Nb3W in Fm-3m, (210) surface
functional: DFT (PBEsol)
WF: 4.06 eV

Fe2Al(0001) in P-3m1, 10.2-Å-thick slab
functional: r2SCAN meta-GGA
WF: 3.86 eV

Cs3(B12H12)I in R-3m
functional: r2SCAN meta-GGA
rms vibrational amplitude of iodine in the c direction at 298 K: 0.166 Å
rms thermal displacement of I atoms normal to the c axis at 298 K: 0.150 Å

metavariscite-type InPO4·2H2O(010), H (out of OH2) termination above half a layer of O, OH (out of OH2) and PO, from the bulk band edges
functional: HSE06 hybrid DFT
surface electron affinity: 2.67 eV

LiTiRhGe in F-43m
functional: DFT-LDA
cell volume per atom: 13.1 Å3/atom

Cs2CaZn3F12 in R-3m
functional: r2SCAN meta-GGA
average Bader volume per Cs atom: 37.7 Å3
average Bader volume per Ca atom: 11.8 Å3
average Bader volume per Zn atom: 7.5 Å3
average Bader volume per F atom: 15.0 Å3

Pnnm RuP2(101) on R3m CsGeI3(11-20)
functional: r²SCAN+rVV10
separation work: 0.586 J/m2
minimum interfacial distance: 2.41 Å
interface dipole (ID): -0.136 eV

elpasolite Cs2NaYCl6
functional: r²SCAN+rVV10 and r²SCAN
electron–LO-phonon coupling constant αe: 7.78
Frohlich coupling strength for holes: 9.76
effective LO phonon energy ħω_LO: 21 meV